Calculated properties

When Ir2La8Pt3 (C2/m) is calculated with r²SCAN, the ⟨q_Bader⟩(La) is 1.19 e, the ⟨q_Bader⟩(Ir) is -2.04 e and the ⟨q_Bader⟩(Pt) is -1.82 e.
When CoSeCl (P21/m) is calculated with r2SCAN+rVV10, the nearest-neighbour bond length d(Co–Se) is 2.31 Å and the nearest-neighbour bond length d(Co–Cl) is 2.35 Å.